Calculated properties

tetragonal RuNiZr4 (space group #97); GGA-PBEsol; N(E) within ~0.2 eV of EF: 1.354 states/eV per atom; Voigt–Reuss–Hill shear modulus: 18.73 GPa; Young's modulus E in the Hill approximation: 53.57 GPa; elastic constant C11: 176.3 GPa; elastic constant C12: 154.5 GPa; elastic constant C13: 90.46 GPa
cubic ScSe (space group #216); r²SCAN; N(E) within ~0.2 eV of EF: 0.610 states/eV per atom; average Fermi velocity: 4.449 10⁵ m/s; free-carrier plasma energy averaged over all directions: 3.485 eV; directionally averaged resistivity–mean free path product: 18.62 10⁻¹⁶ Ω m²; energy per atom referenced to the P63/mmc structure: 366.0 meV per atom
cubic MoW2Ta (space group #225); r2SCAN+SOC; N(E) within ~0.2 eV of EF: 0.377 states/eV per atom; average Fermi velocity: 7.804 10⁵ m/s
CaMgPd (space group Pnma), (100) surface, 14.5 Å film; r²SCAN; N(E) within ~0.2 eV of EF: 0.392 states/eV per atom
MgHfBi, (100) film, about 11 Å thick ({110} on the underlying tetragonal axes), with Hg for the outermost Mg; optPBE-vdW; N(E) within ~0.2 eV of EF: 0.402 states/eV per atom
rhombohedral MoWSi3C5 (space group #160), (0001) biaxial strain, ε = -3%; MN15-L; N(E) within ~0.2 eV of EF: 0.360 states/eV per atom
Cr3Rh4 (space group I4/mmm), (100) surface, 6.6 Å film; r²SCAN (remark: doubtful: the cells may be in different spin or electronic states, so their differences needn't come from the stated change); N(E) within ~0.2 eV of EF: 1.052 states/eV per atom
tetragonal MnPd8 (space group #139); HSE03; N(E) within ~0.2 eV of EF: 0.485 states/eV per atom; spin polarisation near the Fermi level: -60.49 %; highest spin magnetic moment among all atomic sites: 4.435 μB
Ni6Zn2C (space group Fm-3m); revTPSS; N(E) within ~0.2 eV of EF: 0.204 states/eV per atom
tetragonal AlCuCr (space group #129), (001) facet, 8.4-Å-thick slab; r²SCAN; N(E) within ~0.2 eV of EF: 0.549 states/eV per atom
monoclinic AgAu2Pd6 (space group #12), (100) facet, 8.4-Å-thick slab; HSE12s; N(E) within ~0.2 eV of EF: 0.715 states/eV per atom
tetragonal GaMnGe (space group #129), uniaxial strain ε = -0.8% along [100]; GGA-PBEsol; N(E) within ~0.2 eV of EF: 0.631 states/eV per atom; spin polarisation near the Fermi level: -54.41 %; highest spin magnetic moment among all atomic sites: 1.772 μB; E_strained − E_unstrained: 0.131 meV per atom; tension-positive uniaxial stress: -0.631 GPa [lab value: unstrained GaMnGe (Cu2Sb type, P4/nmm): ordered moment 1.66 μB (for Mn, M(I) site)]
rhombohedral Ti3WHfC5 (space group #160); LAK; N(E) within ~0.2 eV of EF: 0.199 states/eV per atom
rhombohedral CuNiCo5 (space group #160), (11-20) facet, 4.9-Å-thick slab; GGA-PBEsol; N(E) within ~0.2 eV of EF: 1.102 states/eV per atom; spin polarisation near the Fermi level: -68.88 %; highest spin magnetic moment among all atomic sites: 1.897 μB
tetragonal VGeP (space group #129); N12; N(E) within ~0.2 eV of EF: 0.281 states/eV per atom
orthorhombic NbHf3CN3 (space group #71); rev-vdW-DF2; N(E) within ~0.2 eV of EF: 0.286 states/eV per atom